First-principles data

Ac₃Al₄Sn₂ (C2/m) was studied in r²SCAN, where its number of electrons in occupied 5s states per Sn atom equals 1.2, its mean energy of the filled tin 5s states measured from the Fermi level equals -8.19 eV, its number of electrons in occupied 5p states per Sn atom equals 2.8 and its mean energy of the filled tin 5p states measured from the Fermi level equals -2.89 eV.
Within r²SCAN, In₂Ga₉Sn (P4/mmm) is found to have a number of electrons in occupied 4p states per Ga atom of 1.7, a mean energy of the filled gallium 4p states measured from the Fermi level of -4.17 eV, a number of electrons in occupied 5s states per Sn atom of 1.4, a mean energy of the filled tin 5s states measured from the Fermi level of -6.49 eV, a number of electrons in occupied 5p states per Sn atom of 2.2 and a mean energy of the filled tin 5p states measured from the Fermi level of -3.92 eV.
Within r2SCAN+rVV10, CuC₃N₇H₄ (P1̄) is found to have a number of electrons in occupied 3d states per Cu atom of 9.3, an occupied Cu 3d band center relative to the valence band maximum of -2.28 eV, a number of electrons in occupied 2p states per C atom of 2.7, an occupied C 2p band center relative to the valence band maximum of -5.70 eV, a number of electrons in occupied 2p states per N atom of 3.2 and an occupied N 2p band center relative to the valence band maximum of -5.16 eV.
Within r2SCAN+rVV10, ErW(CN)8·4H2O (P4/nmm) is found to have a number of electrons in occupied 5d states per Er atom of 1.2, an occupied Er 5d band center relative to the valence band maximum of -4.15 eV, a number of electrons in occupied 5d states per W atom of 4.4, an occupied W 5d band center relative to the valence band maximum of -4.50 eV, a number of electrons in occupied 2p states per C atom of 2.5 and an occupied C 2p band center relative to the valence band maximum of -3.54 eV.
MnRhSn₄ (I422) was studied in r²SCAN, where its number of electrons in occupied 5p states per Sn atom equals 2.5 and its mean energy of the filled tin 5p states measured from the Fermi level equals -3.73 eV.
Within r²SCAN, Ti₄Pd₂Pt₃ (C2/m) is found to have a number of electrons in occupied 3d states per Ti atom of 2.8, a mean energy of the filled titanium 3d states measured from the Fermi level of -2.18 eV, a number of electrons in occupied 4d states per Pd atom of 9.2, a mean energy of the filled palladium 4d states measured from the Fermi level of -3.75 eV, a number of electrons in occupied 5d states per Pt atom of 8.9 and a mean energy of the filled platinum 5d states measured from the Fermi level of -3.97 eV.
Ca2Au3Al2 (Cmcm) was studied in r²SCAN, where its number of electrons in occupied 5d states per Au atom equals 9.7, its mean energy of the filled gold 5d states measured from the Fermi level equals -5.23 eV, its number of electrons in occupied 3p states per Al atom equals 2.6 and its mean energy of the filled aluminum 3p states measured from the Fermi level equals -3.36 eV.
distorted perovskite strontium hafnium sulfide was studied in r²SCAN, where its number of electrons in occupied 5d states per Hf atom equals 2.6, its number of electrons in occupied 3p states per S atom equals 4.9 and its occupied S 3p band center relative to the valence band maximum equals -2.46 eV.
Within r²SCAN, Ba₂RhPd₃Ge₄ (P4̄m2) is found to have a number of electrons in occupied 4s states per Ge atom of 1.6, a mean energy of the filled germanium 4s states measured from the Fermi level of -8.51 eV, a number of electrons in occupied 4p states per Ge atom of 2.9 and a mean energy of the filled germanium 4p states measured from the Fermi level of -2.92 eV.
Within r2SCAN+rVV10, LiPuZrSe₄ (Imma) is found to have a number of electrons in occupied 6d states per Pu atom of 2.1, a number of electrons in occupied 5f states per Pu atom of 5.3, a mean energy of the filled plutonium 5f states measured from the Fermi level of -0.98 eV, a number of electrons in occupied 4d states per Zr atom of 2.6, a number of electrons in occupied 4p states per Se atom of 4.6 and a mean energy of the filled selenium 4p states measured from the Fermi level of -3.09 eV.
Rh₃Pd₂Ga₃ (Immm) was studied in r²SCAN, where its number of electrons in occupied 4d states per Rh atom equals 8.4, its mean energy of the filled rhodium 4d states measured from the Fermi level equals -2.50 eV, its number of electrons in occupied 4d states per Pd atom equals 9.3, its mean energy of the filled palladium 4d states measured from the Fermi level equals -2.92 eV, its number of electrons in occupied 4s states per Ga atom equals 1.0 and its mean energy of the filled gallium 4s states measured from the Fermi level equals -7.60 eV.
Within r²SCAN, Hf₅MoN₆ (C2/m) is found to have a number of electrons in occupied 5d states per Hf atom of 2.3, a mean energy of the filled hafnium 5d states measured from the Fermi level of -5.24 eV, a number of electrons in occupied 4d states per Mo atom of 4.9, a mean energy of the filled molybdenum 4d states measured from the Fermi level of -3.34 eV, a number of electrons in occupied 2p states per N atom of 4.1 and a mean energy of the filled nitrogen 2p states measured from the Fermi level of -6.10 eV.
Within r²SCAN, LaAu₄In₃ (R3̄m) is found to have a number of electrons in occupied 5d states per La atom of 2.1, a mean energy of the filled lanthanum 5d states measured from the Fermi level of -2.61 eV, a number of electrons in occupied 4f states per La atom of 0.2, a mean energy of the filled lanthanum 4f states measured from the Fermi level of -2.20 eV, a number of electrons in occupied 5d states per Au atom of 9.6 and a mean energy of the filled gold 5d states measured from the Fermi level of -4.85 eV.
Within r²SCAN, Zr2NiCu3Al2 (P3m1) is found to have a number of electrons in occupied 4d states per Zr atom of 3.2, a mean energy of the filled zirconium 4d states measured from the Fermi level of -2.37 eV, a number of electrons in occupied 3d states per Ni atom of 8.8, a mean energy of the filled nickel 3d states measured from the Fermi level of -2.18 eV, a number of electrons in occupied 3d states per Cu atom of 9.6 and a mean energy of the filled copper 3d states measured from the Fermi level of -3.69 eV.
Mg₁₄CoFeO₁₆ (Pmmm) was studied in r2SCAN+U, where its number of electrons in occupied 3d states per Co atom equals 7.2, its occupied Co 3d band center relative to the valence band maximum equals -3.38 eV, its number of electrons in occupied 3d states per Fe atom equals 6.2, its occupied Fe 3d band center relative to the valence band maximum equals -3.38 eV, its number of electrons in occupied 2p states per O atom equals 5.5 and its occupied O 2p band center relative to the valence band maximum equals -3.90 eV.
1T-SiTe2 (P-3m1) was studied in r2SCAN+rVV10, where its number of electrons in occupied 3p states per Si atom equals 2.6, its number of electrons in occupied 5s states per Te atom equals 1.8, its mean energy of the filled tellurium 5s states measured from the Fermi level equals -10.91 eV, its number of electrons in occupied 5p states per Te atom equals 4.1 and its mean energy of the filled tellurium 5p states measured from the Fermi level equals -2.65 eV.